First-principles data

At the r²SCAN level, MoCr4Ir (space group F-43m) shows a real dielectric function ε_1(633 nm) of -6.1 and a dielectric loss factor ε″ at 633 nm wavelength of 49. According to r²SCAN, ScHf5Zr6 (space group Cmmm) has a real dielectric function ε_1(633 nm) of -6.3 and a dielectric loss factor ε″ at 633 nm wavelength of 16. At the r²SCAN+rVV10 level, orthorhombic MgSb (magnesium antimonide) (space group Pnma) shows a real dielectric function ε_1(633 nm) of 4.6 and a dielectric loss factor ε″ at 633 nm wavelength of 1.9. According to r²SCAN, orthorhombic intermetallic Ca3Au4Zn4 (space group Immm) has a real dielectric function ε_1(633 nm) of -14 and a dielectric loss factor ε″ at 633 nm wavelength of 10.